Co3NiAs12 (R-3)
functional: DFT-r2SCAN
remark: metallic, and in good metals electrons carry most of the heat
bulk over shear modulus: 1.39
longitudinal sound speed: 5.84 km/s
transverse sound speed: 3.54 km/s
mean sound speed: 3.91 km/s
Debye temperature: 449 K
minimum lattice thermal conductivity: 1.1 W/(m K)

Ag2CdSnSe2S2 (C2)
functional: r2SCAN+rVV10
bulk over shear modulus: 4.41
longitudinal sound speed: 3.64 km/s
transverse sound speed: 1.52 km/s
mean sound speed: 1.72 km/s
Debye temperature: 173 K
minimum lattice thermal conductivity: 0.43 W/(m K)

VSnSb (Fmmm)
functional: DFT-r2SCAN
remark: metallic, and in good metals electrons carry most of the heat
bulk over shear modulus: 1.29
longitudinal sound speed: 4.55 km/s
transverse sound speed: 2.81 km/s
mean sound speed: 3.10 km/s
Debye temperature: 336 K
minimum lattice thermal conductivity: 0.75 W/(m K)

C18H14Cl4N2O6 (P-1)
functional: r2SCAN+rVV10
bulk over shear modulus: 2.93
longitudinal sound speed: 4.04 km/s
transverse sound speed: 1.96 km/s
mean sound speed: 2.20 km/s
Debye temperature: 296 K
minimum lattice thermal conductivity: 0.91 W/(m K)

Ce2Ir5B2 (R-3m)
functional: DFT-r2SCAN
remark: metallic, and in good metals electrons carry most of the heat
bulk over shear modulus: 2.20
longitudinal sound speed: 4.85 km/s
transverse sound speed: 2.58 km/s
mean sound speed: 2.88 km/s
Debye temperature: 346 K
minimum lattice thermal conductivity: 0.91 W/(m K)

Y4Pd2InGe4 (C2/m)
functional: DFT-r2SCAN
remark: metallic, and in good metals electrons carry most of the heat
bulk over shear modulus: 1.73
longitudinal sound speed: 4.89 km/s
transverse sound speed: 2.79 km/s
mean sound speed: 3.10 km/s
Debye temperature: 336 K
minimum lattice thermal conductivity: 0.77 W/(m K)

NaPF6 (Fm-3m)
functional: DFT-r2SCAN
bulk over shear modulus: 2.41
longitudinal sound speed: 4.19 km/s
transverse sound speed: 2.16 km/s
mean sound speed: 2.42 km/s
Debye temperature: 295 K
minimum lattice thermal conductivity: 0.79 W/(m K)

Mg2CrRh9 (P4/mmm)
functional: DFT-r2SCAN
remark: metallic, and in good metals electrons carry most of the heat
bulk over shear modulus: 2.20
longitudinal sound speed: 5.74 km/s
transverse sound speed: 3.05 km/s
mean sound speed: 3.41 km/s
Debye temperature: 422 K
minimum lattice thermal conductivity: 1.1 W/(m K)

tricobalt boride (Cmcm)
functional: DFT-r2SCAN
remark: metallic, and in good metals electrons carry most of the heat
bulk over shear modulus: 2.27
longitudinal sound speed: 6.76 km/s
transverse sound speed: 3.56 km/s
mean sound speed: 3.98 km/s
Debye temperature: 566 K
minimum lattice thermal conductivity: 1.8 W/(m K)
experimental value: Co3B (Pnma): Debye temperature = 345 K (calorimetric, low-temperature specific heat)

Cu2GeTe4 (I-42m)
functional: r2SCAN+rVV10
remark: metallic, and in good metals electrons carry most of the heat
bulk over shear modulus: 3.74
longitudinal sound speed: 2.93 km/s
transverse sound speed: 1.30 km/s
mean sound speed: 1.47 km/s
Debye temperature: 145 K
minimum lattice thermal conductivity: 0.34 W/(m K)

VFeCoPt (Pmmm)
functional: DFT-r2SCAN
remark: metallic, and in good metals electrons carry most of the heat
bulk over shear modulus: 1.56
longitudinal sound speed: 5.42 km/s
transverse sound speed: 3.19 km/s
mean sound speed: 3.53 km/s
Debye temperature: 449 K
minimum lattice thermal conductivity: 1.2 W/(m K)

HfTaN3 (Pnma)
functional: DFT-r2SCAN
bulk over shear modulus: 2.14
longitudinal sound speed: 5.96 km/s
transverse sound speed: 3.20 km/s
mean sound speed: 3.57 km/s
Debye temperature: 485 K
minimum lattice thermal conductivity: 1.4 W/(m K)

La2Au5Al8Si2 (Cmmm)
functional: DFT-r2SCAN
remark: metallic, and in good metals electrons carry most of the heat
bulk over shear modulus: 2.17
longitudinal sound speed: 4.79 km/s
transverse sound speed: 2.56 km/s
mean sound speed: 2.86 km/s
Debye temperature: 316 K
minimum lattice thermal conductivity: 0.76 W/(m K)

Mn5Ti3O16 (Cm)
functional: r2SCAN+U
bulk over shear modulus: 1.76
longitudinal sound speed: 7.62 km/s
transverse sound speed: 4.33 km/s
mean sound speed: 4.81 km/s
Debye temperature: 653 K
minimum lattice thermal conductivity: 1.9 W/(m K)

cobalt metastannate (R3c)
functional: r2SCAN+U
bulk over shear modulus: 2.27
longitudinal sound speed: 6.78 km/s
transverse sound speed: 3.57 km/s
mean sound speed: 3.99 km/s
Debye temperature: 530 K
minimum lattice thermal conductivity: 1.5 W/(m K)

Nb5Mo4Pt (P4/mmm)
functional: DFT-r2SCAN
remark: metallic, and in good metals electrons carry most of the heat
bulk over shear modulus: 3.20
longitudinal sound speed: 5.55 km/s
transverse sound speed: 2.61 km/s
mean sound speed: 2.94 km/s
Debye temperature: 342 K
minimum lattice thermal conductivity: 0.92 W/(m K)

La2GaSe (Cmcm)
functional: r2SCAN+rVV10
remark: metallic, and in good metals electrons carry most of the heat
bulk over shear modulus: 1.92
longitudinal sound speed: 4.16 km/s
transverse sound speed: 2.31 km/s
mean sound speed: 2.57 km/s
Debye temperature: 251 K
minimum lattice thermal conductivity: 0.53 W/(m K)

Hf3ZrRu4 (Pmmm)
functional: DFT-r2SCAN
remark: metallic, and in good metals electrons carry most of the heat
bulk over shear modulus: 1.98
longitudinal sound speed: 5.21 km/s
transverse sound speed: 2.86 km/s
mean sound speed: 3.19 km/s
Debye temperature: 369 K
minimum lattice thermal conductivity: 0.92 W/(m K)

YZrCu4Si4 (P4/mmm)
functional: DFT-r2SCAN
remark: metallic, and in good metals electrons carry most of the heat
bulk over shear modulus: 1.71
longitudinal sound speed: 6.37 km/s
transverse sound speed: 3.65 km/s
mean sound speed: 4.05 km/s
Debye temperature: 491 K
minimum lattice thermal conductivity: 1.3 W/(m K)

Sc4C2TeS (P-6m2)
functional: DFT-r2SCAN
remark: metallic, and in good metals electrons carry most of the heat
bulk over shear modulus: 1.49
longitudinal sound speed: 7.09 km/s
transverse sound speed: 4.22 km/s
mean sound speed: 4.67 km/s
Debye temperature: 544 K
minimum lattice thermal conductivity: 1.3 W/(m K)

MnPdCu6 (P-6m2)
functional: DFT-r2SCAN
remark: metallic, and in good metals electrons carry most of the heat
bulk over shear modulus: 3.40
longitudinal sound speed: 4.84 km/s
transverse sound speed: 2.22 km/s
mean sound speed: 2.51 km/s
Debye temperature: 323 K
minimum lattice thermal conductivity: 0.97 W/(m K)

Sr6Ag2Zn (Fmmm)
functional: DFT-r2SCAN
bulk over shear modulus: 1.68
longitudinal sound speed: 3.03 km/s
transverse sound speed: 1.75 km/s
mean sound speed: 1.94 km/s
Debye temperature: 172 K
minimum lattice thermal conductivity: 0.32 W/(m K)

CuInF5 (C2/c)
functional: DFT-r2SCAN
bulk over shear modulus: 2.50
longitudinal sound speed: 5.03 km/s
transverse sound speed: 2.57 km/s
mean sound speed: 2.88 km/s
Debye temperature: 361 K
minimum lattice thermal conductivity: 1.0 W/(m K)

Sr2Pd5In4 (Fmmm)
functional: DFT-r2SCAN
remark: metallic, and in good metals electrons carry most of the heat
bulk over shear modulus: 2.96
longitudinal sound speed: 3.79 km/s
transverse sound speed: 1.83 km/s
mean sound speed: 2.06 km/s
Debye temperature: 216 K
minimum lattice thermal conductivity: 0.52 W/(m K)